Task: estimate the self-consistent phonons (a learned potential corrected by r²SCAN, on DFT's structure as the potential relaxed it when warm) result for NaRhS2 (R-3m) (temperature: 300).
Answer: vibrational free energy at 300 K by SCPH in a potential corrected to r2SCAN 3.4 meV per atom, vibrational entropy at 300 K by SCPH in a potential corrected to r2SCAN 104.8 J/(mol K), temperature from which it is stable by SCPH in a potential corrected to r2SCAN 0.0 K and anharmonicity σ, without zero-point motion, at 300 K by SCPH in a potential corrected to r2SCAN 0.19

Task: estimate the self-consistent phonons (a learned potential corrected by r²SCAN+rVV10, on DFT's structure as the potential relaxed it when warm) result for Ba2SrThTe7 (Imm2) (temperature: 300).
Answer: vibrational free energy at 300 K by SCPH in a potential corrected to r2SCAN -75.3 meV per atom, vibrational entropy at 300 K by SCPH in a potential corrected to r2SCAN 544 J/(mol K), temperature from which it is stable by SCPH in a potential corrected to r2SCAN 0.0 K and anharmonicity σ, without zero-point motion, at 300 K by SCPH in a potential corrected to r2SCAN 0.26

Task: estimate the self-consistent phonons (a learned potential corrected by r²SCAN+rVV10, on DFT's structure as the potential relaxed it when warm) result for Tl2ReTcS4 (P1) (temperature: 300).
Answer: vibrational free energy at 300 K by SCPH in a potential corrected to r2SCAN -24.0 meV per atom, vibrational entropy at 300 K by SCPH in a potential corrected to r2SCAN 282.4 J/(mol K) and anharmonicity σ, without zero-point motion, at 300 K by SCPH in a potential corrected to r2SCAN 0.18

Q: What does self-consistent phonons (a learned potential corrected by r²SCAN+rVV10, on DFT's structure as the potential relaxed it when warm) give for KRhSe2 (R-3m) (temperature: 300)?
A: The vibrational free energy at 300 K by SCPH in a potential corrected to r2SCAN is -23.4 meV per atom, the vibrational entropy at 300 K by SCPH in a potential corrected to r2SCAN is 134.4 J/(mol K), the temperature from which it is stable by SCPH in a potential corrected to r2SCAN is 0.0 K and the anharmonicity σ, without zero-point motion, at 300 K by SCPH in a potential corrected to r2SCAN is 0.19.

Q: What does self-consistent phonons (a learned potential corrected by r²SCAN, on DFT's structure as the potential relaxed it when warm) give for AgZnInTe3 (Cm) (temperature: 300)?
A: The vibrational free energy at 300 K by SCPH in a potential corrected to r2SCAN is -62.2 meV per atom, the vibrational entropy at 300 K by SCPH in a potential corrected to r2SCAN is 273.6 J/(mol K), the temperature from which it is stable by SCPH in a potential corrected to r2SCAN is 0.0 K and the anharmonicity σ, without zero-point motion, at 300 K by SCPH in a potential corrected to r2SCAN is 0.28.

Q: What does self-consistent phonons (a learned potential corrected by r²SCAN, on DFT's structure as the potential relaxed it when warm) give for CaLaAgF6 (P3) (temperature: 300)?
A: The vibrational free energy at 300 K by SCPH in a potential corrected to r2SCAN is -1.9 meV per atom, the vibrational entropy at 300 K by SCPH in a potential corrected to r2SCAN is 253.8 J/(mol K) and the anharmonicity σ, without zero-point motion, at 300 K by SCPH in a potential corrected to r2SCAN is 0.32.

Q: What does self-consistent phonons (a learned potential corrected by r²SCAN, on DFT's structure as the potential relaxed it when warm) give for ZnAl2GeN4 (I-42m) (temperature: 300)?
A: The vibrational free energy at 300 K by SCPH in a potential corrected to r2SCAN is 71.4 meV per atom, the vibrational entropy at 300 K by SCPH in a potential corrected to r2SCAN is 105.6 J/(mol K), the temperature from which it is stable by SCPH in a potential corrected to r2SCAN is 0.0 K and the anharmonicity σ, without zero-point motion, at 300 K by SCPH in a potential corrected to r2SCAN is 0.14.

Task: estimate the self-consistent phonons (a learned potential corrected by r²SCAN, on DFT's structure as the potential relaxed it when warm) result for ZnMo2O7 (P1) (temperature: 300).
Answer: vibrational free energy at 300 K by SCPH in a potential corrected to r2SCAN 43.6 meV per atom, vibrational entropy at 300 K by SCPH in a potential corrected to r2SCAN 197 J/(mol K), temperature from which it is stable by SCPH in a potential corrected to r2SCAN 0.0 K and anharmonicity σ, without zero-point motion, at 300 K by SCPH in a potential corrected to r2SCAN 0.23

Q: What does self-consistent phonons (a learned potential corrected by r²SCAN+rVV10, on DFT's structure as the potential relaxed it when warm) give for HgAlSi5As3 (P1) (temperature: 300)?
A: The vibrational free energy at 300 K by SCPH in a potential corrected to r2SCAN is 4.9 meV per atom, the vibrational entropy at 300 K by SCPH in a potential corrected to r2SCAN is 271 J/(mol K), the temperature from which it is stable by SCPH in a potential corrected to r2SCAN is 0.0 K and the anharmonicity σ, without zero-point motion, at 300 K by SCPH in a potential corrected to r2SCAN is 0.18.